DFT results

compound; symmetry; functional; largest lasting moment of a d shell in the paramagnet [μB]; largest instantaneous moment of a d shell [μB]; mass enhancement of the quasiparticles
NiBiIn4; P4/mmm, no. 123; PBEsol+DMFT; 0.052; 0.959; 1.092